{"compound": "Mn2O2(CN2)", "space_group": "C2/m, No. 12", "method": "DFT (r2SCAN)", "energy of cohesion [eV/atom]": 5.13, "mass density [g/cm3]": 4.09}
{"compound": "Cs2IrBrCl5", "space_group": "I4mm, No. 107", "method": "r2SCAN+rVV10", "energy of cohesion [eV/atom]": 3.40, "mass density [g/cm3]": 4.49, "formation energy E_f calculated with spin–orbit coupling (SOC) [eV/atom]": -1.510}
{"compound": "Ba2SrAg", "space_group": "P4mm, No. 99", "method": "DFT (r2SCAN)", "energy of cohesion [eV/atom]": 2.29, "mass density [g/cm3]": 4.21}